Computed values

r2SCAN+U predicts that Mg7NiSi4O16 (space group P-1) (T = 300 K) has a κph of 9.7 W m⁻¹ K⁻¹, an isotopically pure lattice thermal conductivity of 9.8 W m⁻¹ K⁻¹, a lattice thermal conductivity κL for 100 nm grains of 6.6 W m⁻¹ K⁻¹, a lattice heat diffusivity of 3.6 mm²/s, an isochoric heat capacity Cv of 2.71 MJ/(m³ K) and a heat-capacity-weighted anharmonic linewidth-to-frequency ratio in percent of 1.2.

r2SCAN gives La5InS8 (space group I-4) (T = 300 K) a κph of 1.1 W m⁻¹ K⁻¹, an isotopically pure lattice thermal conductivity of 1.1 W m⁻¹ K⁻¹, a lattice thermal conductivity κL for 100 nm grains of 0.91 W m⁻¹ K⁻¹, a lattice heat diffusivity of 0.71 mm²/s, an isochoric heat capacity Cv of 1.60 MJ/(m³ K) and a heat-capacity-weighted anharmonic linewidth-to-frequency ratio in percent of 3.3.

r2SCAN gives EuCrTeO6 (space group P-31c) (T = 600 K) a lattice thermal conductivity along the a axis of 4.6 W m⁻¹ K⁻¹, a lattice thermal conductivity along the b axis of 4.6 W m⁻¹ K⁻¹ and a lattice thermal conductivity along [001] of 3.5 W m⁻¹ K⁻¹.

r2SCAN+U predicts that Ba3CaFe2O9 (space group P63/mmc) (T = 600 K) has a κph of 1.5 W m⁻¹ K⁻¹, an isotopically pure lattice thermal conductivity of 1.6 W m⁻¹ K⁻¹, a lattice thermal conductivity κL for 100 nm grains of 1.4 W m⁻¹ K⁻¹, a lattice heat diffusivity of 0.55 mm²/s, an isochoric heat capacity Cv of 2.82 MJ/(m³ K) and a heat-capacity-weighted anharmonic linewidth-to-frequency ratio in percent of 4.7.

r2SCAN+rVV10 predicts that SrGaAlTe4 (space group P4/nbm) (at 300 K) has a lattice thermal conductivity along the a axis of 1.5 W m⁻¹ K⁻¹, a lattice thermal conductivity along the b axis of 1.5 W m⁻¹ K⁻¹ and a lattice thermal conductivity along [001] of 2.6 W m⁻¹ K⁻¹.

r2SCAN gives BaScSe2F (space group P4/mmm) (T = 300 K) a κph of 4.8 W m⁻¹ K⁻¹, an isotopically pure lattice thermal conductivity of 4.8 W m⁻¹ K⁻¹, a lattice thermal conductivity κL for 100 nm grains of 4.0 W m⁻¹ K⁻¹, a lattice heat diffusivity of 2.9 mm²/s, an isochoric heat capacity Cv of 1.63 MJ/(m³ K) and a heat-capacity-weighted anharmonic linewidth-to-frequency ratio in percent of 2.2.

r2SCAN predicts that Hf2N2S (space group Immm) (T = 600 K) has a κph of 7.3 W m⁻¹ K⁻¹, an isotopically pure lattice thermal conductivity of 7.4 W m⁻¹ K⁻¹, a lattice thermal conductivity κL for 100 nm grains of 5.0 W m⁻¹ K⁻¹, a lattice heat diffusivity of 3.1 mm²/s, an isochoric heat capacity Cv of 2.33 MJ/(m³ K) and a heat-capacity-weighted anharmonic linewidth-to-frequency ratio in percent of 3.5.

r2SCAN gives AgCuAl2S4 (space group I-42m) (T = 600 K) a lattice thermal conductivity along the a axis of 2.0 W m⁻¹ K⁻¹, a lattice thermal conductivity along the b axis of 2.0 W m⁻¹ K⁻¹ and a lattice thermal conductivity along [001] of 0.90 W m⁻¹ K⁻¹.